DFT results

Bi₃In₂K (P-42₁m); r2SCAN meta-GGA; cell volume: 407.8 Å³; number of atoms in the cell: 12; volume per atom: 33.98 Å³
BBiO₄Sr (P2₁/c); r2SCAN meta-GGA; volume of the unit cell: 403.2 Å³; number of formula units Z: 4; volume per atom: 14.40 Å³
Bi₂Cl₈Mg₃S₂ (C2/m); PBE+D3; conventional cell volume (Z = 2): 754.8 Å³
Ta3Mo5 (P4/mmm); r2SCAN meta-GGA; unit cell volume: 131.5 Å³; number of atoms in the cell: 8
Ag₂CeN₂ (P-3m1); TM; unit cell volume (5 atoms): 74.14 Å³; volume per atom: 14.83 Å³
wurtzite-derived GeMgN₂; PBE+D3(BJ); cell volume (16 atoms): 192.7 Å³
Hf₃S₂Se₆Ta (P2/m); r²SCAN+D3(BJ); unit cell volume: 283.4 Å³; number of atoms in the cell: 12
F₃LiMg (Imm2); r2SCAN meta-GGA; cell volume: 410.4 Å³; number of atoms in the cell: 40
tetradymite Bi₂STe₂ (R-3m); DFT (PBE); volume of the unit cell (hexagonal axes, 15 atoms): 513.4 Å³
BaSF (C2/m); SOGGA; volume of the unit cell (12 atoms): 259.7 Å³
Nb₂PdS₆ (C2/m); r²SCAN+rVV10; volume of the conventional unit cell: 352.1 Å³; number of formula units Z: 2
orthorhombic O₃RuSr; SevenNet-l3i5 (machine-learned potential); unit cell volume (20 atoms): 252.0 Å³; volume per atom: 12.60 Å³
MgPZr₃ (Pm-3m); WC; unit cell volume: 116.2 Å³; number of atoms in the cell: 5
AuCuInSn (P3m1); DFT (PBEsol); conventional cell volume: 79.97 Å³; number of atoms in the cell: 4
Sn8WO12(SO4)7 (C2); r²SCANh; volume of the conventional unit cell (112 atoms): 1509 Å³
AuScO (Pbam); r2SCAN meta-GGA; unit cell volume (Z = 24): 1081 Å³